{"compound": "Si (silicon)", "system": "bismuth-nitrogen pair (Bi_Si–N_Si)", "method": "HSE06", "μ_spin(q = 0) [μB]": 0}
{"compound": "3C-silicon carbide", "system": "nitrogen-hydrogen pair (N_C–H_i)", "method": "HSE06", "μ_spin(q = +2) [μB]": 0, "μ_spin(q = 0) [μB]": 0}
{"compound": "baddeleyite (zirconia)", "system": "germanium-silicon pair (Ge_Zr–Si_Zr)", "method": "HSE06", "remark": "a level of Ge_Zr–Si_Zr may be missing", "μ_spin(q = +1) [μB]": 1, "μ_spin(q = 0) [μB]": 0, "μ_spin(q = -2) [μB]": 0}
{"compound": "β-Si3N4", "space_group": "P63/m", "system": "Ge on Si's site next to Ge on Si's site", "method": "HSE06", "remark": "Ge_Si–Ge_Si(-4) has rearranged away from the named sites; Ge_Si–Ge_Si(-4) may not be converged; some electrons of Ge_Si–Ge_Si(-4) may be the host's own", "μ_spin(q = -4) [μB]": 0}
{"compound": "α-quartz silica", "system": "aluminum-tin pair (Al_Si–Sn_Si)", "method": "HSE06", "μ_spin(q = 0) [μB]": 1}
{"compound": "monoclinic HfO2", "space_group": "P21/c", "system": "Al on Hf's site next to Ba on Hf's site", "method": "HSE06", "μ_spin(q = -3) [μB]": 0}
{"compound": "beta-gallium oxide", "system": "sulfur-silicon pair (S_O–Si_Ga)", "method": "HSE06", "remark": "S_O–Si_Ga(+5) has rearranged away from the named sites; S_O–Si_Ga(+5) may not be converged; the host may rearrange around S_O–Si_Ga(+5)", "μ_spin(q = +5) [μB]": 0}